Computed values

compound & symmetry & functional & result \\
\hline
CaCuZnMnSe4 & R3m & DFT-r2SCAN & cell volume V (hexagonal axes) 1083 Å³; number of atoms in the cell 48 \\
hexagonal bismuth tellurochloride & #186 & DFT (LDA) & conventional cell volume (Z = 2) 186.8 Å³ \\
orthorhombic FeCrScB$_6$ & #44 & DFT-PBE & unit cell volume (Z = 2) 154.4 Å³; volume per atom 8.580 Å³ \\
rhombohedral ordered Ge$_{0.5}$Si$_{2.5}$N$_4$ & #166 & DFT-PBEsol & unit cell volume (hexagonal axes, 42 atoms) 359.8 Å³; volume per atom 8.566 Å³ \\
cubic Ni$_4$Cu$_3$BiO$_{12}$ & #204 & DFT-r2SCAN & unit cell volume (40 atoms) 373.2 Å³; volume per atom 9.330 Å³ \\
Rh4Pd2In2C & I4/mmm & DFT-r2SCAN & volume of the conventional unit cell (Z = 2) 260.3 Å³; volume per atom 14.46 Å³ \\
L21 InCu$_2$Y & - & PET-OMAD-S (machine-learned potential) & volume of the conventional unit cell (Z = 4) 279.5 Å³ \\
hexagonal molybdenum ditelluride & - & DFT (LDA) & unit-cell volume 144.3 Å³; number of formula units Z 2; volume per atom 24.05 Å³ \\
cubic ReTaSr$_2$O$_6$ & #225 & DFT-r2SCAN & conventional cell volume 514.0 Å³; number of atoms in the cell 40 \\
triclinic Cu$_2$Li$_2$F$_5$ & #2 & r2SCAN+U & cell volume 185.6 Å³; number of atoms in the cell 18 \\
MnFePd6 & P4/mmm & DFT-r2SCAN & cell volume V (8 atoms) 116.7 Å³; volume per atom 14.59 Å³ \\
tetragonal Pt$_2$ScLa & #123 & DFT-r2SCAN & unit cell volume 83.50 Å³; number of formula units Z 1; volume per atom 20.88 Å³ \\
orthorhombic ZrTi$_2$Ba$_3$O$_9$ & #65 & PET-OMat-S+D3(BJ) (machine-learned potential) & unit cell volume 406.5 Å³; number of formula units Z 2 \\
orthorhombic potassium gallium hydride & #62 & DFT-r2SCAN & cell volume 355.4 Å³; number of atoms in the cell 24 \\
V2Ni3Ru & Cmmm & DFT-r2SCAN & conventional cell volume 141.1 Å³; number of atoms in the cell 12 \\
tetragonal BeCd$_2$HgTe$_4$ & #115 & r2SCAN+rVV10 & volume of the conventional unit cell (8 atoms) 250.5 Å³; volume per atom 31.31 Å³ \\